Simulation summary

At the AM05 level, Mg2BaSb2 (P-3m1, trigonal) (under 4.5 GPa pressure) shows a computed band gap Eg of 0.75 eV.